Computed values

magnesium rhodium antimonide (Mg5Rh6Sb6) (space group Im-3m) by a learned potential, quasi-harmonic to first order, at constant pressure, on a structure that the potential relaxed and DFT didn't -> constant-pressure heat capacity at 300 K from a machine-learning potential 411 J/(mol K)
lithium strontium nitride (Li11Sr2N5) (space group Cmmm) by PBEsol, quasi-harmonic to first order, at constant pressure, with the electrons' part, if any -> C_p at 300 K (PBEsol) 347 J/(mol K)